Computed values

- Au₃Al₂GaTe₆ [Cm, #8]: PBEsol unit cell volume 724.9 Å³, number of atoms in the cell 24
- TaCoCu₂ [Pmmn, #59]: r²SCAN unit-cell volume 100.7 Å³, number of atoms in the cell 8
- KPu(SO₄)₂ [P-1, #2]: r2SCAN+U cell volume V 316.6 Å³, number of formula units Z 2, volume per atom 13.19 Å³
- K₂MgU₂Se₆ [C2/m, #12]: r2SCAN+rVV10 volume of the conventional unit cell (Z = 2) 670.1 Å³, volume per atom 30.46 Å³
- In₂Se [P-3m1, #164]: r²SCAN unit cell volume (3 atoms) 82.64 Å³
- MgZn₃S₂Se₂ [Fmm2, #42]: LDA cell volume V (32 atoms) 676.5 Å³, volume per atom 21.14 Å³
- Zn₃Pb₃Se₅Te [P3m1, #156]: PBEsol cell volume (Z = 1) 356.0 Å³, volume per atom 29.66 Å³
- Y₅NpN₆ [C2/m, #12]: r²SCAN volume of the conventional unit cell 352.6 Å³, number of atoms in the cell 24, volume per atom 14.69 Å³